Computed values

crystal  method  result
tetragonal tin(100) on top of fluorite calcium fluoride (111)  r2SCAN+rVV10  shortest interatomic distance across the interface 2.94 Å; interface dipole barrier 0.375 eV
α2-Ti₃Al(10-10) on top of rhombohedral lithium tantalate (11-20)  r2SCAN+rVV10  shortest interatomic distance across the interface 1.88 Å; interface dipole barrier -0.87 eV
P63/mcm Ti5Si3(10-10) on I41md NbAs(001)  r2SCAN+rVV10  shortest interatomic distance across the interface 2.60 Å
fcc platinum(100) on top of monoclinic tantalum oxynitride (111)  r2SCAN+rVV10  shortest interatomic distance across the interface 2.02 Å; interface dipole barrier 0.615 eV
fcc silver(100) on top of orthorhombic Y₃GaO₆(110)  r2SCAN+rVV10  shortest interatomic distance across the interface 2.36 Å; interface dipole barrier 1.20 eV
hexagonal tungsten carbide (11-20) on top of olivine-type calcium orthogermanate (010)  r2SCAN+rVV10  shortest interatomic distance across the interface 2.06 Å; interface dipole barrier 2.61 eV
P-6m2 NbN(10-10) on P-4m2 Ga2AsP(100) [zincblende (110)]  r2SCAN+rVV10  shortest interatomic distance across the interface 1.76 Å; interface dipole barrier 1.67 eV
cubic tantalum nitride (100) on top of tetragonal bismuth oxybromide (001)  r2SCAN+rVV10  shortest interatomic distance across the interface 2.98 Å
cubic carbon(111) on top of trigonal samarium oxysulfide (0001)  r2SCAN+rVV10  shortest interatomic distance across the interface 1.46 Å
hexagonal niobium nitride (10-10) on top of columbite magnesium niobate (100), lattice match 2  r2SCAN+rVV10  shortest interatomic distance across the interface 2.09 Å; interface dipole barrier 0.612 eV
cubic nickel monoaluminide (111) on top of eulytite-type bismuth germanate (110)  r2SCAN+rVV10  shortest interatomic distance across the interface 1.74 Å; interface dipole barrier 0.167 eV
orthorhombic Cu₃Sn(001) on top of tetragonal copper aluminum diselenide (101)  r2SCAN+rVV10  shortest interatomic distance across the interface 2.37 Å; interface dipole barrier -0.156 eV
cubic SrPd₂(111) on top of orthorhombic calcium orthostannate (010)  r2SCAN+rVV10  shortest interatomic distance across the interface 2.28 Å; interface dipole barrier -1.75 eV
α-BaCu₂S₂(100) on top of hexagonal chromium disilicide (10-10)  r2SCAN+rVV10  shortest interatomic distance across the interface 2.20 Å
Pm-3m YPt3(100) on P63mc BeO(11-20)  r2SCAN+rVV10  shortest interatomic distance across the interface 2.21 Å; interface dipole barrier 0.15 eV
fcc silver(111) on top of cubic barium telluride (100)  r2SCAN+rVV10  shortest interatomic distance across the interface 3.07 Å; interface dipole barrier 1.42 eV
I4/m Nb5Se4(110) on R3m Sb2TeSe2(0001)  r2SCAN+rVV10  shortest interatomic distance across the interface 3.04 Å; interface dipole barrier -0.376 eV
hexagonal molybdenum mononitride (10-10) on top of zinc-blende beryllium telluride (100)  r2SCAN+rVV10  shortest interatomic distance across the interface 1.57 Å
orthorhombic PdP₂O₆(010) on top of cubic zinc selenide (100)  r2SCAN+rVV10  shortest interatomic distance across the interface 1.94 Å
cubic lutetium monosulfide (100) on top of rhombohedral GST124(0001)  r2SCAN+rVV10  shortest interatomic distance across the interface 3.05 Å
ferroelectric orthorhombic hafnium oxide (100) on top of orthorhombic Sr₃GeO(010)  r2SCAN+rVV10  shortest interatomic distance across the interface 1.97 Å; interface dipole barrier 1.07 eV
I41/amd YSi2(101) on C2/c Bi2Ti4O11(100)  r2SCAN+rVV10  shortest interatomic distance across the interface 1.74 Å; interface dipole barrier -0.11 eV
Fd-3m TiW(100) [bcc (100)] on I-42m NiSi3P4(100)  r2SCAN+rVV10  shortest interatomic distance across the interface 2.36 Å; interface dipole barrier -1.44 eV
Pnma Ir3Si4(100) on P-3m1 SrMg2Bi2(10-11)  r2SCAN+rVV10  shortest interatomic distance across the interface 2.72 Å; interface dipole barrier 1.10 eV
Cmcm YGe(001) on Cmc21 SrBi2Ta2O9(100)  r2SCAN+rVV10  shortest interatomic distance across the interface 2.08 Å; interface dipole barrier -2.24 eV
I4/mmm MoSi2(101) on P-3m1 Ge2Sb2Te5(0001)  r2SCAN+rVV10  shortest interatomic distance across the interface 2.50 Å; interface dipole barrier 0.68 eV
Cmcm YGe(010) on Fm-3m K2Te(111), fit 2  r2SCAN+rVV10  shortest interatomic distance across the interface 3.15 Å; interface dipole barrier 2.07 eV
cubic erbium antimonide (100) on top of monoclinic cobalt monogermanide (001)  r2SCAN+rVV10  shortest interatomic distance across the interface 2.36 Å; contact potential difference V_CPD 0.22 eV
body-centered tetragonal indium(101) on top of rhombohedral nickel titanate (0001)  r2SCAN+rVV10  shortest interatomic distance across the interface 2.25 Å; interface dipole barrier -0.20 eV
tetragonal CoGa₃(100) on top of orthorhombic barium titanate (100)  r2SCAN+rVV10  shortest interatomic distance across the interface 1.91 Å; interface dipole barrier 0.318 eV
cubic scandium monosulfide (100) on top of rock-salt magnesium oxide (100)  r2SCAN+rVV10  shortest interatomic distance across the interface 2.23 Å; interface dipole barrier 0.896 eV
tetragonal barium tungstate (101) on top of silica(110) (I-42d)  r2SCAN+rVV10  shortest interatomic distance across the interface 1.60 Å; interface dipole barrier -1.79 eV